DFT results

| Formula | Symmetry | System | Theory | Remark | Result |
|---|---|---|---|---|---|
| ordered CdSn0.5Si0.5P2 | I-4 | - | r²SCAN | - | elastic constant (C11) 108 GPa; elastic constant (C12) 54.0 GPa; elastic constant (C13) 58.6 GPa; elastic constant (C33) 98.2 GPa; elastic constant (C44) 49.0 GPa; elastic constant (C66) 46.3 GPa |
| CsTaAs2 | C2/c | - | r²SCAN | - | energy of formation -0.43 eV/atom |
| CsAg2CrCl8 | P-1 | - | HSE06 | - | sizes of the largest moments within atomic spheres (Cr) 2.77 μB; sizes of the largest moments within atomic spheres (Ag) 0.41 μB; sizes of the largest moments within atomic spheres (Cl) 0.22 μB |
| Y2CSe | P63/mmc | - | r²SCAN | - | elastic constant (C11) 197 GPa; elastic constant (C12) 58.7 GPa; elastic constant (C13) 51.1 GPa; elastic constant (C33) 217 GPa; elastic constant (C44) 72.1 GPa |
| C10H8ClN3 | P-1 | - | HSE06+D3(BJ) | - | calculated smallest direct gap 3.826 eV; hole mass (harmonic mean over directions) 4.119 m_e |
| gadolinium copper oxide (GdCuO2) | P63/mmc | - | r²SCAN | - | gap slope with pressure 2.8 meV/GPa; calculated gap slope with log volume -0.34 eV; calculated least direct gap slope with log volume -0.60 eV; log moment slope with log volume 0.02; hydrostatic bulk modulus 120 GPa |
| Pt2B (0001) [P63/mmc]/ZnS (110) [F-43m] stack | - | - | r2SCAN+rVV10 with HSE06 band edges | this method failed a lab check: a barrier's change between two metals on one substrate | electron barrier 1.58 eV; hole barrier 1.82 eV |
| barium rhodium niobium oxide (Ba2RhNbO6) | P63/mmc | at 600 K | r²SCAN | - | frequency below which heat is carried (50%) 65 cm-1; frequency below which heat is carried (90%) 251 cm-1 |
| Ag-Zn-Al compound AgZnAl | P3m1 | - | r²SCAN | - | bulk over shear modulus 2.88; longitudinal sound speed 4.54 km/s; transverse sound speed 2.21 km/s; mean sound speed 2.48 km/s; Debye temperature 295 K; minimum lattice thermal conductivity 0.79 W/(m K) |
| barium silver telluride (BaAg2Te2) | Pnma | - | r2SCAN+rVV10 | - | density 6.81 g/cm³; energy above competing phases -23 meV/atom; cohesive energy 3.63 eV/atom |
| barium cerium tin oxide (Ba2CeSnO6) | Fm-3m | - | HSE06+BSE | doubtful | binding energy of the lowest direct exciton 1.080 eV; energy of the lowest bright exciton 3.803 eV; refractive index at 589 nm with excitons 2.067 |
| copper magnesium oxide (CuMg3O4) | Cmmm | - | r2SCAN+U | - | bulk modulus 163 GPa |
| strontium platinum hafnium oxide (Sr2PtHfO6) | P21/c | - | r²SCAN | - | electron mass (normal to the ab plane) 0.45 m_e; electron mass (along a) 0.67 m_e; electron mass (along b) 0.68 m_e |
| Ta-Sn compound TaSn2 | P6222 | - | r²SCAN | - | shear modulus 74 GPa; Young's modulus 186 GPa |
| Ca4Ag3Si | R-3m | - | r²SCAN | - | electrons per atom (filled shells, Ag 4d) 9.9; band centre from the Fermi level (filled shells, Ag 4d) -5.08 eV; electrons per atom (filled shells, Si 3p) 4.2; band centre from the Fermi level (filled shells, Si 3p) -1.63 eV |
| rubidium thallium plutonium selenide (RbTl3Pu2Se6) | C2/m | - | r2SCAN+rVV10 | - | nearest neighbours (Pu–Se) 2.80 Å; nearest neighbours (Tl–Se) 2.93 Å; nearest neighbours (Rb–Se) 3.38 Å |
| thallium indium sulfide (TlIn5S6) | P21/m | - | HSE06 | - | electronic permittivity 7.27; refractive index 2.70; birefringence 0.085; reflectance below the gap 0.211; electronic polarisability 48.5 Å³ per formula unit |
| K2CN4O5 | P21/c | - | HSE06 | - | calculated least direct gap 4.37 eV; calculated band gap with spin-orbit coupling 4.33 eV |
| AgNiAuF6 | P-31c | - | r2SCAN+U | - | vibrational free energy (50 K) 41 meV/atom; vibrational free energy (100 K) 38 meV/atom; vibrational free energy (200 K) 21 meV/atom; vibrational free energy (298 K) -5 meV/atom; vibrational free energy (600 K) -125 meV/atom; vibrational free energy (1000 K) -343 meV/atom |
| GdCl2F | C2/c | - | HSE06 | - | calculated band gap 6.28 eV |
| ordered RbI0.8Br0.2 | Immm | - | r2SCAN+rVV10 | - | energy of formation -1.76 eV/atom |
| zirconium copper silicide (ZrCuSi) | I4/mmm | - | r²SCAN | - | field gradient Vzz (Zr) 0.26 ×10²¹ V/m²; field gradient's asymmetry (Zr) 0.00; quadrupole coupling size (Zr) 1.12 MHz; highest NQR line (Zr) 0.335 MHz; field gradient Vzz (Cu) 1.79 ×10²¹ V/m²; field gradient's asymmetry (Cu) 0.38 |
| Y3CuGeS7 | P63 | - | r²SCAN | - | mean electron mass 0.79 m_e |
| strontium calcium selenide (SrCa2Se3) | Immm | - | r2SCAN+rVV10 | - | field gradient Vzz (Sr) -1.55 ×10²¹ V/m²; field gradient's asymmetry (Sr) 0.70; quadrupole coupling size (Sr) 11.4 MHz; highest NQR line (Sr) 1.82 MHz; field gradient Vzz (Ca) 0.49 ×10²¹ V/m²; field gradient's asymmetry (Ca) 0.43 |